InBiO4 (Cmcm) was studied in mBEEF, where its volume of the unit cell equals 374.9 Å³, its number of formula units Z equals 4 and its volume per atom equals 15.62 Å³.
orthorhombic W₂TiHf₂N₅ (Imm2, no. 44) was studied in GGA-PBEsol, where its volume of the unit cell (20 atoms) equals 208.8 Å³ and its volume per atom equals 10.44 Å³.
tetragonal Ca₂MgNP (P4/mmm, no. 123) was studied in revPBE0, where its volume of the unit cell (5 atoms) equals 94.83 Å³ and its volume per atom equals 18.97 Å³.
orthorhombic MnFeCoGa (Pmmm, no. 47) was studied in r²SCAN, where its volume of the unit cell equals 49.60 Å³ and its number of atoms in the cell equals 4.
Within GGA-PBEsol, cubic Pt₁₂ZnGa₃ (Im-3m, no. 229) is found to have a volume of the unit cell (32 atoms) of 469.8 Å³.
Within GGA-PBE, Mn2PBr (R3m) (remark: not the ground state) is found to have a volume of the unit cell (hexagonal axes) of 303.9 Å³ and a number of atoms in the cell of 12.
Within MACE-MPA-0 (machine-learned potential), tetragonal Zr₂WSi₂ (P4/mbm, no. 127) is found to have a volume of the unit cell of 168.7 Å³ and a number of formula units Z of 2.
Within HSE, hexagonal MnAl₆Si₂ (P-62m, no. 189) is found to have a volume of the unit cell (9 atoms) of 136.3 Å³.
Within BLYP, MgInSnPb (P4mm) is found to have a volume of the unit cell of 121.1 Å³ and a number of atoms in the cell of 4.
orthorhombic B₄NSb₃ (Pmm2, no. 25) was studied in PET-MAD-S 1.6+D3(BJ) (machine-learned potential), where its volume of the unit cell equals 116.6 Å³ and its number of atoms in the cell equals 8.
triclinic Mg₂Ti₃O₈ (P1, no. 1) was studied in PBE0, where its volume of the unit cell equals 269.1 Å³, its number of atoms in the cell equals 26 and its volume per atom equals 10.35 Å³.
monoclinic V₅Pd (C2/m, no. 12) was studied in r2SCAN+rVV10, where its volume of the unit cell equals 159.9 Å³, its number of formula units Z equals 2 and its volume per atom equals 13.33 Å³.
Within GGA-PBEsol, orthorhombic Ni₂AlB₂ (Cmmm, no. 65) is found to have a volume of the unit cell (10 atoms) of 90.87 Å³.
tetragonal MgMnCu₄Cd₂ (P4/mmm, no. 123) was studied in vdW-DF2, where its volume of the unit cell (8 atoms) equals 134.3 Å³ and its volume per atom equals 16.78 Å³.
Within r²SCAN, orthorhombic HfNbZr₂Ti₄As₄ (Amm2, no. 38) is found to have a volume of the unit cell of 413.0 Å³ and a number of atoms in the cell of 24.
Within r²SCAN, tetragonal Ag₂ZnPbTe₄ (I-4, no. 82) is found to have a volume of the unit cell (16 atoms) of 528.1 Å³.
cubic HfNbMnFe (F-43m, no. 216) was studied in DFT-LDA, where its volume of the unit cell equals 221.2 Å³, its number of formula units Z equals 4 and its volume per atom equals 13.82 Å³.
hexagonal SnMoS₂Se₂ (P-6m2, no. 187) was studied in PBE+D3(BJ), where its volume of the unit cell (6 atoms) equals 124.3 Å³.
Within PET-OMat-S (machine-learned potential), tetragonal Lu₄ScTl₅ (P4/mmm, no. 123) (remark: doubtful: it relaxed to a cell whose proportions differ from the given one's by over 8%) is found to have a volume of the unit cell (Z = 1) of 255.3 Å³.
NaAlSi (P4/nmm) was studied in GGA-PBE, where its volume of the unit cell (Z = 2) equals 125.9 Å³.
Within GGA-PBEsol, trigonal Pd₂AuCoSn₄ (P-3m1, no. 164) is found to have a volume of the unit cell (8 atoms) of 155.8 Å³.
Within DFT-LDA, Sc4GeO8 (C2/m) is found to have a volume of the unit cell (26 atoms) of 297.0 Å³.
hexagonal YAg₂ (P6/mmm, no. 191) was studied in r²SCAN, where its volume of the unit cell (Z = 1) equals 65.64 Å³.
KNiF6 (R-3m) was studied in r2SCAN+U, where its volume of the unit cell (hexagonal axes) equals 331.0 Å³, its number of formula units Z equals 3 and its volume per atom equals 13.79 Å³.
cubic LiPd₂ (Fd-3m, no. 227) was studied in GGA-PBEsol, where its volume of the unit cell equals 388.1 Å³ and its number of formula units Z equals 8.
rhombohedral Ga₂LuAlS₆ (R3, no. 146) was studied in r2SCAN+SOC, where its volume of the unit cell (hexagonal axes) equals 585.4 Å³, its number of formula units Z equals 3 and its volume per atom equals 19.51 Å³.
Within PET-MAD-S 1.6+D3(BJ) (machine-learned potential), rhombohedral LaSeAt (R-3m, no. 166) is found to have a volume of the unit cell (hexagonal axes) of 693.4 Å³ and a number of atoms in the cell of 18.
trigonal Ba₃SrPb₂O₆ (P-3m1, no. 164) was studied in r2SCAN+rVV10, where its volume of the unit cell equals 242.4 Å³ and its number of formula units Z equals 1.
Within r²SCAN, SmNi2B2 (C2/c) is found to have a volume of the unit cell of 247.8 Å³ and a number of formula units Z of 4.
Within GGA-PBEsol, Mo₂GaC MAX phase is found to have a volume of the unit cell (8 atoms) of 104.8 Å³ and a volume per atom of 13.10 Å³.
tetragonal Cd₂SiS₄ (I-42m, no. 121) was studied in OFR2, where its volume of the unit cell (Z = 2) equals 336.4 Å³.
rhombohedral HgCd₃S₃Te (R3m, no. 160) was studied in GGA-PBEsol, where its volume of the unit cell (hexagonal axes) equals 650.3 Å³ and its number of atoms in the cell equals 24.